Calculated properties

Al2B12H12 (Fm-3) was studied in r²SCAN shifted to the HSE06 gap, where its energy at which direct absorption first reaches 10 per micrometre equals 4.56 eV, its absorption coefficient at 589 nm from direct transitions equals 0.00 per μm and its limiting efficiency of a 0.5-micrometre-thick solar cell based on the direct absorption spectrum equals 0.0 %. SrMo2O7 (Pa-3) was studied in r2SCAN, where its calculated energy gap equals 4.3 eV. Within r²SCAN+U, Sr7Cu24PdO32 (Cmm2) is found to have a calculated energy gap of 1.3 eV. Within r2SCAN, geikielite (magnesium titanium trioxide) is found to have a magnesium electric field gradient (Vzz) of 0.34 ×10²¹ V/m², an electric field gradient asymmetry η at the magnesium nucleus of 0.00, a Mg NQCC (absolute value) of 1.65 MHz, a maximum magnesium nuclear quadrupole resonance (NQR) frequency of 0.495 MHz, a titanium electric field gradient (Vzz) of 2.98 ×10²¹ V/m² and an electric field gradient asymmetry η at the titanium nucleus of 0.00. Within r2SCAN, Ti3C2Sb (P63/mmc) is found to have an optical reflectivity R at 450 nm of 43 %, an optical reflectivity R at 550 nm of 41 %, an optical reflectivity R at 633 nm of 56 % and an optical reflectivity R at 650 nm of 57 %. Tl2NbBr2Cl4 (C2/m) was studied in r²SCAN+rVV10, where its electron density-of-states effective mass equals 3.7 m_e, its effective conduction band density of states (300 K) equals 1.8e+20 per cm³, its energy offset of the next same-spin conduction band equals 0.00 eV, its hole effective mass equals 4.0 m_e, its hole DOS effective mass equals 4.3 m_e and its effective density of states in the valence band at 300 K equals 2.2e+20 per cm³. Mn2Fe4GeSi (R-3m) was studied in r2SCAN, where its bulk modulus B0 equals 144 GPa. NaPb (I41/acd) was studied in r2SCAN, where its nearest-neighbour spacing d(Pb–Pb) equals 3.14 Å and its NN Na–Pb separation equals 3.39 Å. Within r2SCAN, Ba2La2Ge4O13 (C2/c) is found to have a convex hull distance ΔE_hull of 0.0 meV/atom, an atomisation energy per atom of 5.74 eV per atom and a crystal density of 5.44 g/cm^3. Within r²SCAN+rVV10 shifted to the HSE06 gap, Ba4N2HI (R-3m) is found to have a long-wavelength refractive index of 2.35, a high-frequency dielectric constant of 5.53, a n(589 nm) of 2.63, an optical anisotropy Δn in the long-wavelength limit of 0.015, a birefringence Δn at 589 nm of 0.045 and an energy at which direct absorption first reaches 1 per micrometre of 2.29 eV. Within r2SCAN, CuHf2F11 (C2/c) is found to have a logarithmic derivative of the magnetic moment with respect to volume of -0.01 and a bulk modulus −V(∂P/∂V) of 57.5 GPa. Within PBEsol, YAlO2S (P4mm) is found to have a Voigt–Reuss–Hill shear modulus of 68.60 GPa, a polycrystalline Young's modulus (Hill) of 174.1 GPa, an elastic constant C11 of 248.4 GPa, an elastic constant C12 of 111.4 GPa and an elastic constant C13 of 65.55 GPa. Hf2ON2 (P1) was studied in r2SCAN, where its mean atoms-in-molecules (AIM) basin volume for Hf equals 10.7 Å³, its mean atoms-in-molecules (AIM) basin volume for O equals 13.0 Å³ and its mean atoms-in-molecules (AIM) basin volume for N equals 14.5 Å³. Rh5Ir4Cu (P4/mmm) was studied in r2SCAN, where its L* (CIELAB colour) equals 91, its colour parameter a* equals -1, its b* equals 2 and its C*ab equals 2. TaNi4Au (F-43m) was studied in r2SCAN, where its average Bader charge of Ta equals 1.55 e, its average Bader charge of Ni equals -0.22 e and its average Bader charge of Au equals -0.68 e. Within r²SCAN with hybrid band edges, a-Al0.7B0.3O1.29N0.14 on top of GaN (remark: a learned potential made the glass; this method failed a lab check: barrier for electrons) is found to have a conduction band offset (barrier for electrons) of 3.254 eV.